PET-OMat-S (machine-learned potential) gives rhombohedral Al2Ni4NbTi (R-3m) a unit cell volume (hexagonal axes) of 314.4 Å³, a number of formula units Z of 3 and a volume per atom of 13.10 Å³.

revTPSS predicts that Nb2PbC (P63/mmc) has a conventional cell volume (Z = 2) of 131.0 Å³.

DFT-PBEsol gives orthorhombic Zn4SSe3 (Amm2) a cell volume of 345.4 Å³ and a number of formula units Z of 2.

r²SCAN+rVV10 predicts that Zn3Ga2Te6 (C2) has a volume of the conventional unit cell (Z = 2) of 645.5 Å³.

DFT (r2SCAN) gives tetragonal ordered YIn0.5Al0.5 (P4/mmm) a unit cell volume (4 atoms) of 99.84 Å³.

HSEsol predicts that tetragonal Cu2Y2S5 (P4_2/m) has a cell volume of 351.2 Å³, a number of atoms in the cell of 18 and a volume per atom of 19.51 Å³.

HSEsol+SOC predicts that orthorhombic Au3AgNb6 (Amm2) has a unit cell volume (20 atoms) of 341.5 Å³.

HSEsol+SOC predicts that monoclinic Al7Ag (P2/m) has a cell volume V of 129.5 Å³ and a number of formula units Z of 1.

rev-vdW-DF2 predicts that trigonal Pt2TiS2Se4 (P3m1) has a volume of the unit cell (9 atoms) of 183.7 Å³.

SCAN+rVV10 gives NiAs-type ScTe (P6_3/mmc) a unit cell volume (Z = 2) of 101.9 Å³.

HISS+SOC gives hexagonal ZnCuHf4N2 (P-6m2) a volume of the conventional unit cell (8 atoms) of 122.7 Å³.

DFT (r2SCAN) gives orthorhombic AlMgCa (Pmmn) a unit cell volume of 156.8 Å³, a number of formula units Z of 2 and a volume per atom of 26.14 Å³.

DFT (r2SCAN) predicts that Sc4SiGeS2 (P2/m) has a volume of the unit cell of 155.3 Å³ and a number of formula units Z of 1.

hybrid DFT (HSE06) gives rhombohedral W2PbK2O8 (R-3m) a cell volume V (hexagonal axes, Z = 3) of 678.1 Å³ and a volume per atom of 17.39 Å³.

PET-OMAD-S (machine-learned potential) predicts that rhombohedral Nb2AgLiO6 (R3) has a conventional cell volume (hexagonal axes, Z = 3) of 362.5 Å³ and a volume per atom of 12.08 Å³.

PET-OMat-S+D3(BJ) (machine-learned potential) predicts that trigonal Ga5InAs3Sb3 (P3m1) has a volume of the conventional unit cell (Z = 1) of 321.9 Å³.

DFT (r2SCAN) predicts that tetragonal Zn2Rh5SiB2 (P4/mbm) has a unit cell volume (20 atoms) of 241.2 Å³ and a volume per atom of 12.06 Å³.

hybrid DFT (HSE06) predicts that Fe2Pd3Ni3 (Pmmm) (remark: doubtful: it relaxed to a cell whose proportions differ from the given one's by over 8%) has a volume of the unit cell of 106.8 Å³, a number of atoms in the cell of 8 and a volume per atom of 13.36 Å³.

r²SCAN+rVV10 predicts that tetragonal Pb6CdMg5O12 (I4mm) has a unit cell volume of 843.2 Å³ and a number of formula units Z of 2.

DFT (LDA) predicts that orthorhombic Zn2ZrSc (Amm2) has a unit cell volume (8 atoms) of 141.4 Å³.

DFT (r2SCAN) gives monoclinic Fe4VTi3Ta4 (P2/m) (remark: doubtful) a volume of the conventional unit cell (Z = 1) of 177.9 Å³.

HSE12 gives orthorhombic Al2AgPd6 (Fmmm) a unit-cell volume (36 atoms) of 534.2 Å³.

DFT (r2SCAN) gives MgHfO3 (R3c) a unit cell volume (hexagonal axes) of 340.8 Å³, a number of atoms in the cell of 30 and a volume per atom of 11.36 Å³.

DFT-PBE predicts that tetragonal WSnO5 (I4mm) has a cell volume V (Z = 2) of 266.3 Å³.

DFT (r2SCAN) gives tetragonal Be2SrN2 (I4/mcm) a unit cell volume of 237.0 Å³ and a number of formula units Z of 4.

r²SCAN+rVV10 gives monoclinic SnN2H4F2 (C2/m) a unit cell volume (18 atoms) of 165.4 Å³.

DFT-PBE predicts that Ga3Ge2 (P4/mbm) has a cell volume V of 201.2 Å³, a number of formula units Z of 2 and a volume per atom of 20.12 Å³.

r²SCAN+rVV10 gives tetragonal Bi2Sr4Te (I-42d) a cell volume V (28 atoms) of 1016 Å³.

PET-OMat-S (machine-learned potential) predicts that δ-ZrH2 (Fm-3m) has a unit cell volume (12 atoms) of 111.1 Å³ and a volume per atom of 9.257 Å³.

DFT-PBE predicts that CeIr2 (Fd-3m) has a unit-cell volume (Z = 8) of 443.0 Å³.

SevenNet-l3i5 (machine-learned potential) gives Al2Re (P-3m1) a cell volume V (Z = 1) of 42.24 Å³.

DFT-PBEsol predicts that K2NaUCl6 (Fm-3m) has a unit cell volume of 1239 Å³ and a number of atoms in the cell of 40.